Simulation summary

1. SnGaAuPdBa in P4/nmm: r²SCAN small-sphere absorption in water over the 400–700 nm range 28 μm²/μm³, small-sphere absorption in water over the 700–1350 nm range 5.6 μm²/μm³